Computed values

Task: estimate the r2SCAN+rVV10 result for P₂TeS₆ (space group R3).
Answer: CBM effective mass 2.30 m0

Task: estimate the TASK result for In₆P₃SbAs₂ (space group Cm).
Answer: CBM effective mass 0.07 m0

Q: What does r²SCAN give for HfCaSi₂O₇ (space group C2)?
A: The CBM effective mass is 0.70 m0.

Q: What does r2SCAN+rVV10 give for NaFr₂SbCl₆ (space group Fm-3m)?
A: The CBM effective mass is 0.63 m0.

Q: What does r2SCAN+rVV10 give for PaAcBa₂As₄ (space group P2/m)?
A: The CBM effective mass is 0.44 m0.

Q: What does r2SCAN+D3(BJ) give for AuNa₃I₂ (space group I4/mmm)?
A: The CBM effective mass is 0.59 m0.

Task: estimate the OFR2 result for FeK₂Se₂O₆ (space group R-3m) (remark: doubtful).
Answer: CBM effective mass 8.05 m0

Q: What does r2SCAN+rVV10 give for C₇H₁₃N₃ (space group P-1)?
A: The CBM effective mass is 1.60 m0.

Task: estimate the r2SCAN+U result for BiNiSbO6 (space group P42nm).
Answer: CBM effective mass 0.25 m0

Task: estimate the r2SCAN+U result for WNiCaSrO₆ (space group Pc).
Answer: CBM effective mass 6.10 m0

Q: What does HSE06+D3(BJ) give for Sn₂TeSe₅S (space group Cm)?
A: The CBM effective mass is 0.35 m0.

Q: What does r2SCAN+U give for InFeRbF₆ (space group C2)?
A: The CBM effective mass is 0.65 m0.